Formula; Space group; Functional; Formation enthalpy [eV/atom]
RbYMnTe3; Cmcm; r2SCAN+rVV10; -1.31
Y2Cu3Ga6; P-62m; r²SCAN; -0.45